At the r2SCAN+rVV10 with HSE06 band edges level, Fm-3m GeTe(111) on Pmn21 Cu2MgSiS4(010) shows a ΔE<sub>v</sub> (GeTe relative to Cu<sub>2</sub>MgSiS<sub>4</sub>) of 1.43 eV and a ΔE<sub>c</sub> (GeTe relative to Cu<sub>2</sub>MgSiS<sub>4</sub>) of -1.39 eV.
At the r2SCAN+rVV10 level, monoclinic Sr<sub>6</sub>TeSe<sub>5</sub> [C2/m] shows a rigidity modulus of 29.2 GPa, a Young's modulus of 72.0 GPa, a Poisson's ratio of 0.23, a volumetric mass density of 4.61 g cm⁻³, a bulk modulus B of 44.6 GPa and a universal elastic anisotropy index of 0.72.
At the r²SCAN level, Zr6CuC4 [Cmcm] shows a reflectance at 450 nm of 42 %, a reflectance at 550 nm of 41 %, a reflectance at 633 nm of 43 % and a reflectance at 650 nm of 44 %.
At the r2SCAN+rVV10 with HSE06 band edges level, orthorhombic W<sub>2</sub>C (010) deposited on orthorhombic KO (111) (remark: this method failed a lab check: a barrier's change between two metals on one substrate) shows an n-type SBH of 2.54 eV and a p-type SBH of 1.69 eV.
According to PBEsol, Fe5Al4Si [P4/mmm] (-1.5% biaxial strain in the (110) plane) has a volume per atom of 11.0 Å³ per atom.
At the HSE06 level, the (101) surface of AmOCl [P4/nmm] (6.8 Å film) shows a largest atomic spin magnetic moment of 5.339 Bohr magnetons.
At the r²SCAN level, Fe2Pt5 [C2/c] shows a volume per atom of 14.7 Å³ per atom.
At the r2SCAN+U+rVV10 level, tetragonal Cs<sub>4</sub>FeSbCl<sub>12</sub> [P4/mmm] shows an ab-plane hole mass of 1.9 m_e.